First-principles data

1. intermetallic Ti5Fe4Ga in P4/mmm: DFT-r2SCAN Curie point temperature 985 K, mean-field transition temperature T_MF 1300 K, Curie–Weiss θ 1250 K
2. Sr2YRhO6 in Fm-3m: DFT-r2SCAN Curie point temperature 232 K, mean-field transition temperature T_MF 315 K, Curie–Weiss θ 315 K, magnon bandwidth 129 meV
3. CsLiVCl6 in P312: r2SCAN+U+rVV10 Curie point temperature 2.0 K, mean-field transition temperature T_MF 4.1 K, Curie–Weiss θ 4.1 K, magnon bandwidth 3.2 meV
4. VSi2O6 in C2/c: r2SCAN+U Curie point temperature 10 K, mean-field transition temperature T_MF 19 K, Curie–Weiss θ 19 K, magnon bandwidth 17 meV, magnon stiffness 22 meV Å², magnetic exchange stiffness (A_ex) 0.09 pJ/m